First-principles data

| compound | symmetry | case | theory | result |
|---|---|---|---|---|
| CaRhF6 | R-3m | - | PBEsol+DMFT | largest screened d-shell local moment in the paramagnetic phase 0.918 Bohr magnetons; largest instantaneous d-shell magnetic moment 1.352 Bohr magnetons |
| Zr2VMoGa2 | P-4m2 | - | PBEsol+DMFT | largest screened d-shell local moment in the paramagnetic phase 0.256 Bohr magnetons; largest instantaneous d-shell magnetic moment 1.866 Bohr magnetons; quasiparticle mass enhancement factor m*/mb 1.128 |
| Pd₂Pt | P3̄m1 | (0001) in-plane biaxial strain of +1% | PBEsol+DMFT | largest screened d-shell local moment in the paramagnetic phase 0.099 Bohr magnetons; largest instantaneous d-shell magnetic moment 0.728 Bohr magnetons; quasiparticle mass enhancement factor m*/mb 1.118 |
| BaRh2GaAs | I4mm | +1% biaxial strain in the (100) plane | PBEsol+DMFT | largest screened d-shell local moment in the paramagnetic phase 0.047 Bohr magnetons; largest instantaneous d-shell magnetic moment 1.175 Bohr magnetons; quasiparticle mass enhancement factor m*/mb 1.068 |